Simulation summary

| Compound | Symmetry | Case | Method | Remark | Computed energy band gap [eV] |
|---|---|---|---|---|---|
| ZrCd3 | No. 221 | - | MS0 | - | 0.0 |
| U2Cu4P5 | No. 139 | - | GGA-PBEsol | - | 0.0 |
| SrZn(SO4)2 | No. 148 | - | HSE | - | 7.4 |
| Sc2HfO2 | Immm | on the lattice of Sc2HfN2 | HSE | - | 0.0 |
| HfRu2Si2 | No. 139 | (100)-oriented surface, 6.1 Å film | GGA-PBEsol | - | 0.0 |
| Ba2SrBi2 | No. 36 | - | HSE | - | 1.3 |
| IrNi7 | No. 225 | +3% uniaxial strain along [001] | r²SCAN | - | 0.0 |
| Ca2PtO4 | No. 65 | - | B1WC | - | 2.9 |
| LiBiUS4 | No. 74 | - | HSE | - | 2.4 |
| C28H20Br2HgN8O2 | No. 2 | - | HSE | - | 2.5 |
| ZnGe2As3 | No. 9 | - | HSE | - | 0.0 |
| Ag3I2F | No. 63 | - | HSE | - | 2.6 |
| KYHgTe3 | No. 63 | - | HSE | - | 1.6 |
| NiFeGaO4 | P4122 | - | HSE | - | 3.1 |
| Na4CoGa3O8 | No. 166 | - | HSE | - | 4.3 |
| YCuS2 | No. 12 | - | HSE | - | 2.5 |
| CsCrTe2 | No. 160 | -1% biaxial strain in the (0001) plane | HSE | - | 1.0 |
| ZnScAlO4 | No. 74 | - | HSE | - | 5.2 |
| Cs4RbAu5 | No. 123 | - | HSE | - | 1.0 |
| MgSe2 | No. 140 | - | HSE | - | 0.5 |
| RaCaMgP2 | No. 36 | - | HSE | - | 1.4 |
| Mg2AgAlSe4 | I-42m | +2.4% biaxial strain in the (001) plane, other dimensions held | GGA-PBEsol | - | 1.5 |
| SrSmAlO4 | No. 107 | - | HSE | 4f levels left out | 4.9 |
| D022 NbPd3 | - | - | HSE | - | 0.0 |